Computed values

orthorhombic Al1 Ca2 Ga1 Si2 [No. 44]
functional: PBEsol, harmonic
ratio of upper to lower edge frequency of the lowest phonon band gap (PBEsol, 1 if no gap): 1.1
harmonic ZPVE at the GGA-PBEsol level: 37.6 meV per atom
vibrational entropy at 298 K (PBEsol): 183.6 J/(mol K)